DFT results

Compound & Symmetry & Functional & Result \\
\hline
Na2Tl & P6/mmm, no. 191 & r²SCAN & volume of the unit cell 81.10 Å³; number of atoms in the cell 3 \\
CuInO & Cmme, no. 67 & PW91 & volume of the unit cell 216.5 Å³; number of formula units Z 4 \\
Li4InVO6 & Cm & GGA-PBE & volume of the unit cell 291.0 Å³; number of formula units Z 2 \\
La3GdIn4 & P4/mmm & PET-OMat-S (machine-learned potential) & volume of the unit cell 241.3 Å³; number of formula units Z 1; volume per atom 30.16 Å³ \\
LiC2O2 & C2/m, no. 12 & GGA-PBEsol & volume of the unit cell (20 atoms) 221.5 Å³; volume per atom 11.08 Å³ \\
Ti2Zr2C3N & R-3m, no. 166 & SCAN+rVV10 & volume of the unit cell (hexagonal axes, 24 atoms) 273.2 Å³ \\
In2La3Ba & Pm, no. 6 & r²SCAN & volume of the unit cell 419.9 Å³; number of atoms in the cell 12 \\
AgRb2PS4 & P-1, no. 2 & r²SCAN & volume of the unit cell (16 atoms) 442.2 Å³ \\
Ga2AlPAs2 & I-4m2, no. 119 & HSE & volume of the unit cell 264.8 Å³; number of formula units Z 2 \\
TaVSi & P-62m & r²SCAN & volume of the unit cell (9 atoms) 132.0 Å³; volume per atom 14.67 Å³ \\
Co4ZrSc5 & P4/mmm, no. 123 & r²SCAN & volume of the unit cell (10 atoms) 172.0 Å³ \\
BiGaSc2O6 & Cm, no. 8 & SevenNet-0 (machine-learned potential) & volume of the unit cell 244.3 Å³; number of formula units Z 2; volume per atom 12.21 Å³ \\